Simulation summary

crystal & space group & functional & remark & result \\
\hline
Ag2 Ba1 Ge1 S3 Te1 & P1, No. 1 & r2SCAN and r2SCAN+rVV10 & signs depend on the cell's orientation & Pockels coefficient r$_{51}$ 2.98 pm/V; Pockels coefficient r$_{22}$ 2.94 pm/V; Pockels coefficient r$_{52}$ -2.75 pm/V; Pockels coefficient r$_{31}$ -1.58 pm/V; Pockels coefficient r$_{42}$ -1.45 pm/V; Pockels coefficient r$_{21}$ -1.36 pm/V \\
SrPt(PO4)2 & C2/c & r²SCAN & - & maximum polar LO phonon wavenumber 1195 1/cm \\